Computed values

crystal & symmetry & method & remark & total magnetization per formula unit [Bohr magnetons] \\
\hline
EuNbO3 (europium niobium oxide) & Imma & r2SCAN & - & 6.81 \\
SiS2 & I-4 & HSE06 & - & 0.00 \\
NiF5 (nickel fluoride) & C2/c & rev-vdW-DF2 & another spin order may be lower & 1.20 \\
KTbO2 (potassium terbium oxide) & R-3m & r²SCANh & 4f moments left out & 0.00 \\
OsPt4Ni3 & I4/mmm & r²SCAN+rVV10 & another spin order may be lower & 3.94 \\
ZnIn2SiSb4 & I-42m & HSE06+D3 & - & 0.00 \\
CaGa2As2 (calcium gallium arsenide) & P63/mmc & r²SCAN+rVV10 & - & 0.00 \\
CoCu2 & I4/mmm & PBE & another spin order may be lower & 1.61 \\
Ti2FeCoO6 (titanium iron cobalt oxide) & R3 & PBE & other calculations of this phase find no net moment & 7.0 \\
AgSbSe2 & R-3m & r2SCAN & - & 0.00 \\
Sr3Al2O6 (strontium aluminum oxide) & R-3m & HSE06 & - & 0.00 \\
Ga3P4 (gallium phosphide) & Cm & r²SCAN+rVV10 & - & 0.00 \\
diaboleite (Pb2Cu(OH)4Cl2) & - & r²SCAN+rVV10 & - & 0.00 \\
FePt4PdP (iron platinum palladium phosphide) & P4/mmm & r2SCAN & - & 0.00 \\
RbAlF4 (rubidium aluminum fluoride) & P4/mbm & r2SCAN & - & 0.00 \\
Rb2FeAuCl6 & C2/m & r²SCAN+U+rVV10 & - & 0.00 \\